DFT results

- rhombohedral Co4Al3Si in No. 146: DFT-r2SCAN (remark: another spin order may be lower) total magnetic moment 2.63 μB/formula unit
- tetragonal BaMnPBi in No. 139: DFT-PBE total spin moment per formula unit 0.00 μB
- tetragonal LaMn2In2B in No. 123: DFT-PBEsol (remark: another spin order may be lower) net moment per formula unit 2.78 μB
- tetragonal Zr4FeNi in No. 97: DFT-r2SCAN magnetic moment 0.00 μB/formula unit
- monoclinic Cd2Mn5Fe2S10 in No. 5: r²SCAN+rVV10 magnetic moment 15.00 μB/formula unit
- monoclinic Ca2Y4NiGaGe4 in No. 11: DFT-r2SCAN M_tot 0.97 μB per formula unit
- monoclinic GdICl2 in No. 12: r²SCAN+rVV10 net magnetic moment 0.00 μB/formula unit
- tetragonal UPtP2 in No. 129: DFT-r2SCAN (remark: another spin order may be lower) total spin moment per formula unit 1.65 μB
- Ba3(PSe4)(PO4) in P-1: r²SCAN+rVV10 total magnetic moment 0.00 μB per formula unit
- quartz-type BPO4: DFT-r2SCAN magnetic moment 0.00 μB per formula unit
- orthorhombic Cu2SiS3 in No. 36: DFT-HSE06 magnetic moment per formula unit 0.00 μB
- Fe2O3 in R-3c: r²SCAN+rVV10 (remark: other calculations of this phase find no net moment) net magnetic moment 10.00 μB/formula unit
- SnSb2O6 in P-31m: DFT-HSE06 total spin moment 0.00 μB per formula unit
- Cu4Ni2SiGeO10 in Cm: DFT-r2SCAN (remark: doubtful; another spin order may be lower) total spin moment 8.00 μB/formula unit
- orthorhombic KIn2 in No. 74: r²SCAN+rVV10 total spin moment 0.00 μB per formula unit
- monoclinic NiPd2O3 in No. 6: DFT-r2SCAN magnetic moment per formula unit 0.00 μB